{"compound": "CuK₂O₂", "space_group": "Ibam, #72", "method": "r2SCAN", "unit cell volume (Z = 4) [Å³]": 332.4, "volume per atom [Å³]": 16.62}
{"compound": "Ga2Al4N3As3", "space_group": "Pmm2", "method": "PBEsol", "unit cell volume (Z = 1) [Å³]": 187.7, "volume per atom [Å³]": 15.64}
{"compound": "Ti2ZrMoS8", "space_group": "P2/m", "method": "r2SCAN+rVV10", "remark": "doubtful", "unit cell volume (Z = 1) [Å³]": 241.2}
{"compound": "ordered Al₀.₂₅Ga₀.₇₅Sb₀.₂₅As₀.₇₅", "space_group": "R3m, #160", "method": "PET-OMat-S (machine-learned potential)", "unit cell volume (hexagonal axes, 24 atoms) [Å³]": 607.0, "volume per atom [Å³]": 25.29}
{"compound": "Ge₂Rh₅Si", "space_group": "Pbam, #55", "method": "r2SCAN", "unit cell volume (16 atoms) [Å³]": 221.0}
{"compound": "In₃N₄Y", "space_group": "R3̄m, #166", "method": "PBEsol", "volume of the unit cell (hexagonal axes) [Å³]": 311.7, "number of formula units Z": 3}
{"compound": "Heusler HfNi2Al", "space_group": "Fm-3m", "method": "PBEsol", "unit cell volume (16 atoms) [Å³]": 218.4, "volume per atom [Å³]": 13.65}
{"compound": "ReAl3", "space_group": "Immm", "method": "r2SCAN", "unit-cell volume (8 atoms) [Å³]": 116.2, "volume per atom [Å³]": 14.52}
{"compound": "Al₁₂Nb₂W", "space_group": "Cm, #8", "method": "PET-OMat-S (machine-learned potential)", "unit cell volume [Å³]": 502.8, "number of atoms in the cell": 30, "volume per atom [Å³]": 16.76}
{"compound": "rhombohedral LiNbO₃", "space_group": "R3c, #161", "method": "PET-OMat-S (machine-learned potential)", "cell volume (hexagonal axes) [Å³]": 331.6, "number of atoms in the cell": 30}
{"compound": "AgCl₆Li₂Pu", "space_group": "R3, #146", "method": "r2SCAN", "conventional cell volume (hexagonal axes) [Å³]": 698.4, "number of atoms in the cell": 30, "volume per atom [Å³]": 23.28}
{"compound": "PbCdO3·H2O", "space_group": "Amm2", "method": "r2SCAN", "conventional cell volume [Å³]": 188.5, "number of formula units Z": 2}
{"compound": "N₆Sr", "space_group": "Fddd, #70", "method": "B3LYP", "conventional cell volume [Å³]": 877.5, "number of formula units Z": 8}
{"compound": "AgS₄ScTi", "space_group": "Imma, #74", "method": "r2SCAN", "volume of the unit cell (Z = 4) [Å³]": 578.1}
{"compound": "GeHfO₆Zn₂", "space_group": "R3, #146", "method": "SevenNet-l3i5 (machine-learned potential)", "volume of the unit cell (hexagonal axes, 30 atoms) [Å³]": 325.8}
{"compound": "BiRuO3", "space_group": "R3c", "method": "r2SCAN", "unit cell volume (hexagonal axes) [Å³]": 364.2, "number of atoms in the cell": 30}